Calculated properties

ordered MgTe0.75S0.25 (#31), vanadium-on-Mg substitution, 2a site (0, 0.83, 0.45), most favorable growth conditions for the defect | r2SCAN+rVV10 with HSE06 band edges | formation energy with Fermi level at valence band top (charge +3) 0.55 eV | formation energy with Fermi level at valence band top (charge +2) -0.05 eV | formation energy with Fermi level at valence band top (charge +1) -0.22 eV | formation energy with Fermi level at valence band top (charge 0) 1.18 eV | formation energy with Fermi level at valence band top (charge -1) 4.38 eV | formation energy with Fermi level at valence band top (charge -2) 8.35 eV
gallium phosphide, Te-on-P substitution next to a vacant Ga site | HSE (remark: shallow levels aren't counted) | highest stable charge 1 e | lowest stable charge -2 e
1T-hafnium disulfide (#164), uniaxial strain ε = +3.6% along [1-100] | PET-MAD-S 1.6+D3(BJ) (machine-learned potential) | energy relative to the unstrained cell 11.35 meV/atom | uniaxial stress, positive in tension 4.516 GPa
HfZrSe2Te2 (P3m1), neutral Hf vacancy (next to 6 Te), 48-atom cell, from the pure elements | rev-vdW-DF2 (remark: doubtful: it includes the strain energy of another functional's geometry) | formation energy 4.3 eV
Ga4BaO7 (#31) | r²SCAN | volume 14 Å³/atom
Ta4BAs (#124) | r²SCAN | formation energy -0.5 eV/atom
ScCoPt2 (P4/mmm) | r²SCAN | reflectance (450 nm) 60 % | reflectance (550 nm) 56 % | reflectance (633 nm) 53 % | reflectance (650 nm) 53 %
L10 FeNi, +1.5% isotropic strain within the (110) plane | HSE (remark: doubtful: it relaxed to a cell whose proportions differ from the given one's by over 8%) | density of states within about 0.2 eV of the Fermi level 0.277 states/eV per atom | spin polarisation near the Fermi level -24.01 % | largest spin moment on one atom 3.435 μB | energy relative to the unstrained cell 4.057 meV/atom | mean in-plane stress, positive in tension 3.453 GPa; vs observed: unstrained Fe0.5Ni0.5 (alloy, Fm-3m): ordered moment 2.54 μB (single crystal, for Fe, 300 K, disordered, neutron scattering)
non-crystalline InGaZnO4, Cu_{i} defect, site average | HSE (remark: this method failed its lab check; a learned potential made the glass) | transition level above valence band (+3/+2) 0.29 eV | transition level below conduction band (+3/+2) 2.40 eV | transition level above valence band (+2/+1) 2.04 eV | transition level below conduction band (+2/+1) 0.65 eV
ordered BaSe0.25Te0.75 (#47), 6 GPa | r²SCAN | static dielectric constant 11
bilayer with WSTe on top of hafnium diselenide | r2SCAN+rVV10 (remark: unreliable, as it has next to no gap) | binding energy 16.37 meV/Å² | spacing 3.681 Å | interface dipole -0.467 eV
MoPO4F (#12) | r2SCAN+U | nearest neighbours (P–O) 1.52 Å | nearest neighbours (Mo–O) 1.95 Å | nearest neighbours (Mo–F) 2.05 Å
Al3InSe4 (Pm-3m), -0.8% uniaxial strain along [110] | HSE | volume 21 Å³/atom
La7PCl12 (#148) | r2SCAN+rVV10 | energy above hull 54 meV/atom | cohesive energy 4.91 eV/atom | density 3.79 g/cm³
Nb3CaS6 (#182) | r²SCAN | bulk modulus 67 GPa
Bi2Ca2O7 (#74) | r²SCAN | gap slope with pressure 38.7 meV/GPa | theoretical gap slope with log volume -4.69 eV | theoretical least direct gap slope with log volume -4.66 eV | hydrostatic bulk modulus 121 GPa
zinc indium sulfide (#121) | r²SCAN | hole mass (in the ab plane) 1.0 m_e | hole mass (along c) 1.1 m_e
MnAgOSe (#129) | r²SCAN | bulk modulus 74 GPa
Ag2CdSnSeS3 (Cm), F on Se's site, in the growth that favours it most | r2SCAN+rVV10 with HSE06 band edges | formation energy with Fermi level at valence band top (charge +1) 0.51 eV | formation energy with Fermi level at valence band top (charge -1) 2.32 eV
Al2InBO6 (#62), H in an interstitial position | r²SCAN (remark: may include the filling of a band) | binding energy of one added H atom -2.23 eV
Y3CeK4S8 (#166) | r2SCAN+rVV10 | distance to the next valence band of its spin 2.05 eV | distance to the valence top of the other spin 2.03 eV
BaAs2S4 (P21/c) | HSE | theoretical least direct gap 2.26 eV | theoretical band gap with spin-orbit coupling 2.17 eV
In9Rh2K (#191) | r²SCAN | states at the Fermi level 0.17 per eV per atom
SnBi2F8 (#12) | r²SCAN | mean Bader basin volume (Bi) 16.0 Å³ | mean Bader basin volume (Sn) 19.1 Å³ | mean Bader basin volume (F) 13.4 Å³
LaHfO2N (Pnma) | r2SCAN, of the electrons alone, at long wavelengths | birefringence 0.144 | refractive index 2.454
AgSnO5As (#15), Mo-on-As substitution | r2SCAN with HSE06 band edges (remark: further charges may be stable) | unpaired electrons (charge +1) 0.00 | unpaired electrons (charge 0) 1
MgTaNi2 (P4/mmm) | GGA-PBEsol | formation energy -0.2 eV/atom
ordered Cd0.25Zn0.75Se (#215), self-trapped hole polaron | r²SCAN (remark: no self-trapped carrier was found) | trapping energy 0.00 eV
platinum(II) sulfate (#72) | r2SCAN+rVV10 shifted to the HSE06 gap | refractive index at long wavelengths 1.93 | electronic permittivity 3.72 | refractive index at 589 nm 1.96 | birefringence at long wavelengths 0.176 | birefringence at 589 nm 0.196 | Abbe number 37
LaP2O4I (#123) | r²SCAN | formation energy -1.5 eV/atom
ScTa(PO4)2(SO4) (Cc) | r²SCAN | electrons per atom (filled shells, Sc 3d) 1.1 | band centre from the valence band top (filled shells, Sc 3d) -3.74 eV | electrons per atom (filled shells, Ta 5d) 2.4 | band centre from the valence band top (filled shells, Ta 5d) -5.11 eV | electrons per atom (filled shells, P 3p) 1.0 | band centre from the valence band top (filled shells, P 3p) -5.13 eV
TiRhCu (Pnma) | r²SCAN | theoretical band gap 0.0 eV